TlMnZrTe3 (Cmcm, no. 63) was studied in r2SCAN+rVV10, where its mean atoms-in-molecules (AIM) charge on Tl equals 0.51 e, its mean atoms-in-molecules (AIM) charge on Mn equals 0.79 e, its mean atoms-in-molecules (AIM) charge on Zr equals 1.65 e and its mean atoms-in-molecules (AIM) charge on Te equals -0.98 e.
Within r2SCAN meta-GGA, HfGe(BO3)2 (R-3, no. 148) is found to have a mean atoms-in-molecules (AIM) charge on Hf of 2.80 e, a mean atoms-in-molecules (AIM) charge on Ge of 1.43 e, a mean atoms-in-molecules (AIM) charge on B of 2.42 e and a mean atoms-in-molecules (AIM) charge on O of -1.51 e.
Within r2SCAN meta-GGA, dysprosium gallium garnet (DyGG) is found to have a mean atoms-in-molecules (AIM) charge on Dy of 2.24 e, a mean atoms-in-molecules (AIM) charge on Ga of 1.95 e and a mean atoms-in-molecules (AIM) charge on O of -1.37 e.
Within r2SCAN+U+rVV10, CrF3·9H2O (R3, no. 146) is found to have a mean atoms-in-molecules (AIM) charge on Cr of 2.01 e, a mean atoms-in-molecules (AIM) charge on O of -1.28 e, a mean atoms-in-molecules (AIM) charge on H of 0.66 e and a mean atoms-in-molecules (AIM) charge on F of -0.80 e.
Zr4Co2Zn5 (P2/m, no. 10) was studied in r2SCAN meta-GGA, where its mean atoms-in-molecules (AIM) charge on Zr equals 1.34 e, its mean atoms-in-molecules (AIM) charge on Co equals -1.26 e and its mean atoms-in-molecules (AIM) charge on Zn equals -0.57 e.
Ca5(BO3)3F (Cm, no. 8) was studied in r2SCAN meta-GGA, where its mean atoms-in-molecules (AIM) charge on Ca equals 1.63 e, its mean atoms-in-molecules (AIM) charge on B equals 2.40 e, its mean atoms-in-molecules (AIM) charge on O equals -1.61 e and its mean atoms-in-molecules (AIM) charge on F equals -0.87 e.
Within r2SCAN+rVV10, BaAu2SnSeS3 (P1, no. 1) is found to have a mean atoms-in-molecules (AIM) charge on Ba of 1.56 e, a mean atoms-in-molecules (AIM) charge on Au of 0.05 e, a mean atoms-in-molecules (AIM) charge on Sn of 1.48 e, a mean atoms-in-molecules (AIM) charge on Se of -0.68 e and a mean atoms-in-molecules (AIM) charge on S of -0.82 e.
Within r2SCAN meta-GGA, Ca2Au7Ga2 (C2/m, no. 12) is found to have a mean atoms-in-molecules (AIM) charge on Ca of 1.48 e, a mean atoms-in-molecules (AIM) charge on Au of -0.58 e and a mean atoms-in-molecules (AIM) charge on Ga of 0.56 e.
Within r2SCAN meta-GGA, SrPbAc2O6 (R3) is found to have a mean atoms-in-molecules (AIM) charge on Sr of 1.57 e, a mean atoms-in-molecules (AIM) charge on Pb of 2.07 e, a mean atoms-in-molecules (AIM) charge on Ac of 2.26 e and a mean atoms-in-molecules (AIM) charge on O of -1.36 e.
Au6Zn5Sn (P2/m, no. 10) was studied in r2SCAN meta-GGA, where its mean atoms-in-molecules (AIM) charge on Au equals -0.61 e, its mean atoms-in-molecules (AIM) charge on Zn equals 0.61 e and its mean atoms-in-molecules (AIM) charge on Sn equals 0.61 e.
Within r2SCAN+rVV10, KHgAs (P6_3/mmc, no. 194) is found to have a mean atoms-in-molecules (AIM) charge on K of 0.79 e, a mean atoms-in-molecules (AIM) charge on Hg of -0.11 e and a mean atoms-in-molecules (AIM) charge on As of -0.67 e.
Within r2SCAN meta-GGA, SrFe5As3 (Cmcm, no. 63) is found to have a mean atoms-in-molecules (AIM) charge on Sr of 1.40 e, a mean atoms-in-molecules (AIM) charge on Fe of 0.38 e and a mean atoms-in-molecules (AIM) charge on As of -1.10 e.
ordered IrGa0.75Al0.25 (P4/mmm, no. 123) was studied in r2SCAN meta-GGA, where its mean atoms-in-molecules (AIM) charge on Ir equals -1.23 e, its mean atoms-in-molecules (AIM) charge on Ga equals 0.88 e and its mean atoms-in-molecules (AIM) charge on Al equals 2.28 e.
Within r2SCAN meta-GGA, VCoRhZn (P4mm, no. 99) is found to have a mean atoms-in-molecules (AIM) charge on V of 1.12 e, a mean atoms-in-molecules (AIM) charge on Co of -0.46 e, a mean atoms-in-molecules (AIM) charge on Rh of -0.86 e and a mean atoms-in-molecules (AIM) charge on Zn of 0.20 e.
Within r2SCAN meta-GGA, HfCo2Ga3 (P6/mmm, no. 191) is found to have a mean atoms-in-molecules (AIM) charge on Hf of 1.57 e, a mean atoms-in-molecules (AIM) charge on Co of -0.62 e and a mean atoms-in-molecules (AIM) charge on Ga of -0.11 e.
YMgGe (I4/mmm) was studied in r2SCAN meta-GGA, where its mean atoms-in-molecules (AIM) charge on Y equals 1.58 e and its mean atoms-in-molecules (AIM) charge on Ge equals -2.61 e.
Cr5RuRh6 (Immm, no. 71) was studied in r2SCAN meta-GGA, where its mean atoms-in-molecules (AIM) charge on Cr equals 0.84 e, its mean atoms-in-molecules (AIM) charge on Ru equals -0.09 e and its mean atoms-in-molecules (AIM) charge on Rh equals -0.68 e.
Within r2SCAN meta-GGA, LiAmCl4 (I4_1/a, no. 88) is found to have a mean atoms-in-molecules (AIM) charge on Li of 0.91 e, a mean atoms-in-molecules (AIM) charge on Am of 2.06 e and a mean atoms-in-molecules (AIM) charge on Cl of -0.74 e.
SrHfTaIr2 (I-4m2, no. 119) was studied in r2SCAN meta-GGA, where its mean atoms-in-molecules (AIM) charge on Sr equals 1.36 e, its mean atoms-in-molecules (AIM) charge on Hf equals 1.54 e, its mean atoms-in-molecules (AIM) charge on Ta equals 1.14 e and its mean atoms-in-molecules (AIM) charge on Ir equals -2.02 e.
ordered Cs0.5Na0.5TlI2 (P2/m, no. 10) was studied in r2SCAN+rVV10, where its mean atoms-in-molecules (AIM) charge on Cs equals 0.78 e, its mean atoms-in-molecules (AIM) charge on Na equals 0.89 e, its mean atoms-in-molecules (AIM) charge on Tl equals 0.60 e and its mean atoms-in-molecules (AIM) charge on I equals -0.72 e.
LaPtGe (I4_1md, no. 109) was studied in r2SCAN meta-GGA, where its mean atoms-in-molecules (AIM) charge on La equals 1.66 e, its mean atoms-in-molecules (AIM) charge on Pt equals -1.33 e and its mean atoms-in-molecules (AIM) charge on Ge equals -0.33 e.
wurtz-stannite Li2CdGeO4 was studied in r2SCAN meta-GGA, where its mean atoms-in-molecules (AIM) charge on Li equals 0.90 e, its mean atoms-in-molecules (AIM) charge on Cd equals 1.26 e, its mean atoms-in-molecules (AIM) charge on Ge equals 2.41 e and its mean atoms-in-molecules (AIM) charge on O equals -1.37 e.
Within r2SCAN meta-GGA, VFeRuAl (F-43m) is found to have a mean atoms-in-molecules (AIM) charge on V of 1.13 e, a mean atoms-in-molecules (AIM) charge on Fe of -0.93 e, a mean atoms-in-molecules (AIM) charge on Ru of -2.18 e and a mean atoms-in-molecules (AIM) charge on Al of 1.98 e.
Mn4O7F (P1, no. 1) was studied in r2SCAN+U, where its mean atoms-in-molecules (AIM) charge on Mn equals 2.01 e, its mean atoms-in-molecules (AIM) charge on O equals -1.04 e and its mean atoms-in-molecules (AIM) charge on F equals -0.73 e.
NiIr2F9 (P321, no. 150) was studied in r2SCAN+U, where its mean atoms-in-molecules (AIM) charge on Ni equals 1.56 e, its mean atoms-in-molecules (AIM) charge on Ir equals 2.00 e and its mean atoms-in-molecules (AIM) charge on F equals -0.62 e.
Within r2SCAN meta-GGA, YAgSn2 (P4/mmm, no. 123) is found to have a mean atoms-in-molecules (AIM) charge on Y of 1.55 e, a mean atoms-in-molecules (AIM) charge on Ag of -0.44 e and a mean atoms-in-molecules (AIM) charge on Sn of -0.55 e.
Ga(NH3)F3 (Aem2, no. 39) was studied in r2SCAN+rVV10, where its mean atoms-in-molecules (AIM) charge on Ga equals 2.15 e, its mean atoms-in-molecules (AIM) charge on N equals -1.23 e, its mean atoms-in-molecules (AIM) charge on H equals 0.47 e and its mean atoms-in-molecules (AIM) charge on F equals -0.78 e.
Sr6CaY2Cu6Ga3O21 (Cc, no. 9) was studied in r2SCAN meta-GGA, where its mean atoms-in-molecules (AIM) charge on Sr equals 1.61 e, its mean atoms-in-molecules (AIM) charge on Ca equals 1.58 e, its mean atoms-in-molecules (AIM) charge on Y equals 2.23 e, its mean atoms-in-molecules (AIM) charge on Cu equals 1.11 e, its mean atoms-in-molecules (AIM) charge on Ga equals 1.84 e and its mean atoms-in-molecules (AIM) charge on O equals -1.33 e.
Within r2SCAN+U+rVV10, CsLiMoBr6 (C2, no. 5) is found to have a mean atoms-in-molecules (AIM) charge on Cs of 0.88 e, a mean atoms-in-molecules (AIM) charge on Li of 0.91 e, a mean atoms-in-molecules (AIM) charge on Mo of 1.75 e and a mean atoms-in-molecules (AIM) charge on Br of -0.59 e.
CdSc2Se4 (Fd-3m, no. 227) was studied in r2SCAN+rVV10, where its mean atoms-in-molecules (AIM) charge on Cd equals 0.87 e, its mean atoms-in-molecules (AIM) charge on Sc equals 1.82 e and its mean atoms-in-molecules (AIM) charge on Se equals -1.13 e.
Ca2RhPd (P4/mmm, no. 123) was studied in r2SCAN meta-GGA, where its mean atoms-in-molecules (AIM) charge on Ca equals 1.29 e, its mean atoms-in-molecules (AIM) charge on Rh equals -1.37 e and its mean atoms-in-molecules (AIM) charge on Pd equals -1.22 e.
LaZnGe (P6_3/mmc, no. 194) was studied in r2SCAN meta-GGA, where its mean atoms-in-molecules (AIM) charge on La equals 1.48 e, its mean atoms-in-molecules (AIM) charge on Zn equals -0.29 e and its mean atoms-in-molecules (AIM) charge on Ge equals -1.19 e.